Simulation summary

Ca2N8Si5 in Cc, no. 9, holes; r2SCAN with spin–orbit coupling; thermopower at room temperature for a doping level of 1e+18 cm⁻³: 695 uV/K; thermopower at room temperature for a doping level of 1e+19 cm⁻³: 497 uV/K; thermopower at room temperature for a doping level of 1e+20 cm⁻³: 299 uV/K; thermopower at room temperature for a doping level of 1e+21 cm⁻³: 110 uV/K
BaBi2F8 in C2/m, no. 12, conduction electrons; r2SCAN with spin–orbit coupling; thermopower at room temperature for a doping level of 1e+18 cm⁻³: -711 uV/K; thermopower at room temperature for a doping level of 1e+19 cm⁻³: -512 uV/K; thermopower at room temperature for a doping level of 1e+20 cm⁻³: -315 uV/K; thermopower at room temperature for a doping level of 1e+21 cm⁻³: -126 uV/K
Ca2Ag3AsO6 in C2/m, holes; r2SCAN with spin–orbit coupling; thermopower at room temperature for a doping level of 1e+18 cm⁻³: 599 uV/K; thermopower at room temperature for a doping level of 1e+19 cm⁻³: 401 uV/K; thermopower at room temperature for a doping level of 1e+20 cm⁻³: 213 uV/K; thermopower at room temperature for a doping level of 1e+21 cm⁻³: 92 uV/K
S5SnTb2 in Pbam, no. 55, holes; r2SCAN with spin–orbit coupling (remark: The undoped crystal's own electrons and holes change the coefficient by 10 μV/K or more up to 10¹⁹ per cm³ at 600 K and up to 10²⁰ at 900 K, and the second set's often at heavier doping and lower temperature too. Those values, of which some even have their sign reversed, hang on the gap, and on giving electrons and holes the same relaxation time. r2SCAN usually makes a gap too narrow. In the DFT code and without spin-orbit coupling, HSE06 gives these bands a gap of 0.93 eV); thermopower at room temperature for a doping level of 1e+18 cm⁻³: 555 uV/K; thermopower at room temperature for a doping level of 1e+19 cm⁻³: 358 uV/K; thermopower at room temperature for a doping level of 1e+20 cm⁻³: 176 uV/K; thermopower at room temperature for a doping level of 1e+21 cm⁻³: 66 uV/K
RbCu2VS4 in Ama2, holes; r2SCAN with spin–orbit coupling (remark: The undoped crystal's own electrons and holes change the coefficient by 10 μV/K or more up to 10¹⁸ per cm³ at 900 K, and the second set's often at heavier doping and lower temperature too. Those values hang on the gap, and on giving electrons and holes the same relaxation time. r2SCAN usually makes a gap too narrow); thermopower at room temperature for a doping level of 1e+18 cm⁻³: 646 uV/K; thermopower at room temperature for a doping level of 1e+19 cm⁻³: 449 uV/K; thermopower at room temperature for a doping level of 1e+20 cm⁻³: 264 uV/K; thermopower at room temperature for a doping level of 1e+21 cm⁻³: 130 uV/K
B1 caesium iodide, holes; r2SCAN with spin–orbit coupling; thermopower at room temperature for a doping level of 1e+18 cm⁻³: 682 uV/K; thermopower at room temperature for a doping level of 1e+19 cm⁻³: 484 uV/K; thermopower at room temperature for a doping level of 1e+20 cm⁻³: 292 uV/K; thermopower at room temperature for a doping level of 1e+21 cm⁻³: 132 uV/K
Al2Mg2Se5 in P-3m1, no. 164, conduction electrons; r2SCAN with spin–orbit coupling; thermopower at room temperature for a doping level of 1e+18 cm⁻³: -309 uV/K; thermopower at room temperature for a doping level of 1e+19 cm⁻³: -140 uV/K; thermopower at room temperature for a doping level of 1e+20 cm⁻³: -112 uV/K; thermopower at room temperature for a doping level of 1e+21 cm⁻³: -50 uV/K
γ-YPS in P21/c, no. 14, conduction electrons; r2SCAN with spin–orbit coupling; thermopower at room temperature for a doping level of 1e+18 cm⁻³: -415 uV/K; thermopower at room temperature for a doping level of 1e+19 cm⁻³: -223 uV/K; thermopower at room temperature for a doping level of 1e+20 cm⁻³: -75 uV/K
SrSnO3 in R-3c, holes; HSE06 with spin–orbit coupling; thermopower at room temperature for a doping level of 1e+18 cm⁻³: 681 uV/K; thermopower at room temperature for a doping level of 1e+19 cm⁻³: 483 uV/K; thermopower at room temperature for a doping level of 1e+20 cm⁻³: 289 uV/K; thermopower at room temperature for a doping level of 1e+21 cm⁻³: 124 uV/K
AlKO8Si3 in P-1, no. 2, holes; HSE06 with spin–orbit coupling (remark: The holes are so heavy that they may hop rather than move in bands, which the calculation assumes); thermopower at room temperature for a doping level of 1e+18 cm⁻³: 724 uV/K; thermopower at room temperature for a doping level of 1e+19 cm⁻³: 525 uV/K; thermopower at room temperature for a doping level of 1e+20 cm⁻³: 327 uV/K; thermopower at room temperature for a doping level of 1e+21 cm⁻³: 127 uV/K
CaGaO(BO3) in Ccc2, holes; r2SCAN with spin–orbit coupling (remark: The holes are so heavy that they may hop rather than move in bands, which the calculation assumes); thermopower at room temperature for a doping level of 1e+18 cm⁻³: 825 uV/K; thermopower at room temperature for a doping level of 1e+19 cm⁻³: 627 uV/K; thermopower at room temperature for a doping level of 1e+20 cm⁻³: 428 uV/K; thermopower at room temperature for a doping level of 1e+21 cm⁻³: 229 uV/K
GaInS5Sr2 in Cmc21, no. 36, conduction electrons; HSE06 with spin–orbit coupling; thermopower at room temperature for a doping level of 1e+18 cm⁻³: -446 uV/K; thermopower at room temperature for a doping level of 1e+19 cm⁻³: -255 uV/K; thermopower at room temperature for a doping level of 1e+20 cm⁻³: -107 uV/K; thermopower at room temperature for a doping level of 1e+21 cm⁻³: -34 uV/K
Al3AsTe3 in Cm, no. 8, conduction electrons; r2SCAN with spin–orbit coupling (remark: The undoped crystal's own electrons and holes change the coefficient by 10 μV/K or more up to 10¹⁸ per cm³ at 900 K, and the second set's often at heavier doping and lower temperature too. Those values hang on the gap, and on giving electrons and holes the same relaxation time. r2SCAN usually makes a gap too narrow. HSE06 gives these bands a gap of 1.13 eV); thermopower at room temperature for a doping level of 1e+18 cm⁻³: -470 uV/K; thermopower at room temperature for a doping level of 1e+19 cm⁻³: -276 uV/K; thermopower at room temperature for a doping level of 1e+20 cm⁻³: -113 uV/K; thermopower at room temperature for a doping level of 1e+21 cm⁻³: -38 uV/K
Ba3Ga3TaSi2O14 in P321, holes; r2SCAN with spin–orbit coupling (remark: The holes are so heavy that they may hop rather than move in bands, which the calculation assumes); thermopower at room temperature for a doping level of 1e+18 cm⁻³: 706 uV/K; thermopower at room temperature for a doping level of 1e+19 cm⁻³: 508 uV/K; thermopower at room temperature for a doping level of 1e+20 cm⁻³: 310 uV/K; thermopower at room temperature for a doping level of 1e+21 cm⁻³: 118 uV/K
ordered In0.25Ga1.75O3 in P-1, no. 2, conduction electrons; HSE06 with spin–orbit coupling; thermopower at room temperature for a doping level of 1e+18 cm⁻³: -324 uV/K; thermopower at room temperature for a doping level of 1e+19 cm⁻³: -143 uV/K; thermopower at room temperature for a doping level of 1e+20 cm⁻³: -39 uV/K
alpha-tungsten monocarbide, holes; HSE06 with spin–orbit coupling; thermopower at room temperature for a doping level of 1e+18 cm⁻³: 2 uV/K; thermopower at room temperature for a doping level of 1e+19 cm⁻³: 2 uV/K; thermopower at room temperature for a doping level of 1e+20 cm⁻³: 2 uV/K; thermopower at room temperature for a doping level of 1e+21 cm⁻³: 10 uV/K
InGaTe3 in Cc, holes; HSE06 with spin–orbit coupling; thermopower at room temperature for a doping level of 1e+18 cm⁻³: 372 uV/K; thermopower at room temperature for a doping level of 1e+19 cm⁻³: 191 uV/K; thermopower at room temperature for a doping level of 1e+20 cm⁻³: 77 uV/K; thermopower at room temperature for a doping level of 1e+21 cm⁻³: 32 uV/K
AgAsIn2S2 in I-4m2, no. 119, holes; r2SCAN with spin–orbit coupling (remark: The undoped crystal's own electrons and holes change the coefficient by 10 μV/K or more up to 10¹⁹ per cm³ at 600 K and up to 10²⁰ at 900 K, and the second set's often at heavier doping and lower temperature too. Those values, of which some even have their sign reversed, hang on the gap, and on giving electrons and holes the same relaxation time. r2SCAN usually makes a gap too narrow. HSE06 gives these bands a gap of 0.77 eV); thermopower at room temperature for a doping level of 1e+18 cm⁻³: 529 uV/K; thermopower at room temperature for a doping level of 1e+19 cm⁻³: 339 uV/K; thermopower at room temperature for a doping level of 1e+20 cm⁻³: 160 uV/K; thermopower at room temperature for a doping level of 1e+21 cm⁻³: 55 uV/K
Sr2Sn(Se4)(OH)6·6H2O in P-1, no. 2, conduction electrons; HSE06 with spin–orbit coupling; thermopower at room temperature for a doping level of 1e+18 cm⁻³: -510 uV/K; thermopower at room temperature for a doping level of 1e+19 cm⁻³: -312 uV/K; thermopower at room temperature for a doping level of 1e+20 cm⁻³: -121 uV/K; thermopower at room temperature for a doping level of 1e+21 cm⁻³: -17 uV/K
Ge5Te4Se in I4/mmm, holes; r2SCAN with spin–orbit coupling (remark: The undoped crystal's own electrons and holes change the coefficient by 10 μV/K or more up to 10¹⁸ per cm³ at 300 K, up to 10¹⁹ at 600 K and up to 10²⁰ at 900 K, and the second set's often at heavier doping and lower temperature too. Those values hang on the gap, and on giving electrons and holes the same relaxation time. r2SCAN usually makes a gap too narrow. HSE06 gives these bands a gap of 0.25 eV); thermopower at room temperature for a doping level of 1e+20 cm⁻³: 94 uV/K; thermopower at room temperature for a doping level of 1e+21 cm⁻³: 34 uV/K
AgBaLaO3 in P21/m, no. 11, conduction electrons; HSE06 with spin–orbit coupling; thermopower at room temperature for a doping level of 1e+18 cm⁻³: -526 uV/K; thermopower at room temperature for a doping level of 1e+19 cm⁻³: -330 uV/K; thermopower at room temperature for a doping level of 1e+20 cm⁻³: -159 uV/K; thermopower at room temperature for a doping level of 1e+21 cm⁻³: -67 uV/K
Ga2GeN4Zn in I-42m, no. 121, holes; HSE06 with spin–orbit coupling; thermopower at room temperature for a doping level of 1e+18 cm⁻³: 585 uV/K; thermopower at room temperature for a doping level of 1e+19 cm⁻³: 391 uV/K; thermopower at room temperature for a doping level of 1e+20 cm⁻³: 219 uV/K; thermopower at room temperature for a doping level of 1e+21 cm⁻³: 88 uV/K
BMgO3Rb in P213, no. 198, holes; HSE06 with spin–orbit coupling (remark: The holes are so heavy that they may hop rather than move in bands, which the calculation assumes); thermopower at room temperature for a doping level of 1e+18 cm⁻³: 791 uV/K; thermopower at room temperature for a doping level of 1e+19 cm⁻³: 593 uV/K; thermopower at room temperature for a doping level of 1e+20 cm⁻³: 394 uV/K; thermopower at room temperature for a doping level of 1e+21 cm⁻³: 191 uV/K
AgBiSr2 in Fm-3m, no. 225, holes; r2SCAN with spin–orbit coupling (remark: The undoped crystal's own electrons and holes change the coefficient by 10 μV/K or more up to 10¹⁹ per cm³ at 300 K, up to 10²⁰ at 600 K and up to 10²⁰ at 900 K, and the second set's often at heavier doping and lower temperature too. Those values, of which some even have their sign reversed, hang on the gap, and on giving electrons and holes the same relaxation time. r2SCAN usually makes a gap too narrow. HSE06 gives these bands a gap of 0.04 eV); thermopower at room temperature for a doping level of 1e+18 cm⁻³: 12 uV/K; thermopower at room temperature for a doping level of 1e+19 cm⁻³: 123 uV/K; thermopower at room temperature for a doping level of 1e+20 cm⁻³: 71 uV/K; thermopower at room temperature for a doping level of 1e+21 cm⁻³: 38 uV/K
lanthanum ammonium sulfate in P21/m, no. 11, conduction electrons; r2SCAN with spin–orbit coupling (remark: The electrons are so heavy that they may hop rather than move in bands, which the calculation assumes); thermopower at room temperature for a doping level of 1e+18 cm⁻³: -834 uV/K; thermopower at room temperature for a doping level of 1e+19 cm⁻³: -636 uV/K; thermopower at room temperature for a doping level of 1e+20 cm⁻³: -437 uV/K; thermopower at room temperature for a doping level of 1e+21 cm⁻³: -236 uV/K
NTP in R-3c, no. 167, conduction electrons; r2SCAN with spin–orbit coupling (remark: The electrons are so heavy that they may hop rather than move in bands, which the calculation assumes); thermopower at room temperature for a doping level of 1e+18 cm⁻³: -763 uV/K; thermopower at room temperature for a doping level of 1e+19 cm⁻³: -565 uV/K; thermopower at room temperature for a doping level of 1e+20 cm⁻³: -366 uV/K; thermopower at room temperature for a doping level of 1e+21 cm⁻³: -170 uV/K
ordered SrHf0.75Zr0.25O3 in P-1, no. 2, conduction electrons; HSE06 with spin–orbit coupling; thermopower at room temperature for a doping level of 1e+18 cm⁻³: -472 uV/K; thermopower at room temperature for a doping level of 1e+19 cm⁻³: -283 uV/K; thermopower at room temperature for a doping level of 1e+20 cm⁻³: -140 uV/K; thermopower at room temperature for a doping level of 1e+21 cm⁻³: -54 uV/K
Ag2CdO4 in I41/amd, no. 141, conduction electrons; HSE06 with spin–orbit coupling; thermopower at room temperature for a doping level of 1e+18 cm⁻³: -652 uV/K; thermopower at room temperature for a doping level of 1e+19 cm⁻³: -454 uV/K; thermopower at room temperature for a doping level of 1e+20 cm⁻³: -255 uV/K; thermopower at room temperature for a doping level of 1e+21 cm⁻³: -64 uV/K
HMgNa3O8P2 in P-1, no. 2, conduction electrons; r2SCAN with spin–orbit coupling; thermopower at room temperature for a doping level of 1e+18 cm⁻³: -402 uV/K; thermopower at room temperature for a doping level of 1e+19 cm⁻³: -211 uV/K; thermopower at room temperature for a doping level of 1e+20 cm⁻³: -67 uV/K
ordered Ba0.5Ca0.5As in P-6m2, no. 187, conduction electrons; r2SCAN with spin–orbit coupling (remark: The undoped crystal's own electrons and holes change the coefficient by 10 μV/K or more up to 10¹⁸ per cm³ at 300 K, up to 10¹⁹ at 600 K and up to 10¹⁹ at 900 K, and the second set's often at heavier doping and lower temperature too. Those values hang on the gap, and on giving electrons and holes the same relaxation time. r2SCAN usually makes a gap too narrow. HSE06 gives these bands a gap of 0.44 eV); thermopower at room temperature for a doping level of 1e+18 cm⁻³: -296 uV/K; thermopower at room temperature for a doping level of 1e+19 cm⁻³: -186 uV/K; thermopower at room temperature for a doping level of 1e+20 cm⁻³: -61 uV/K
Mg2HfO4 in C2/m, holes; HSE06 with spin–orbit coupling; thermopower at room temperature for a doping level of 1e+18 cm⁻³: 549 uV/K; thermopower at room temperature for a doping level of 1e+19 cm⁻³: 353 uV/K; thermopower at room temperature for a doping level of 1e+20 cm⁻³: 171 uV/K; thermopower at room temperature for a doping level of 1e+21 cm⁻³: 73 uV/K
yttrium orthoniobate in P2/c, no. 13, holes; HSE06 with spin–orbit coupling; thermopower at room temperature for a doping level of 1e+18 cm⁻³: 587 uV/K; thermopower at room temperature for a doping level of 1e+19 cm⁻³: 390 uV/K; thermopower at room temperature for a doping level of 1e+20 cm⁻³: 202 uV/K; thermopower at room temperature for a doping level of 1e+21 cm⁻³: 74 uV/K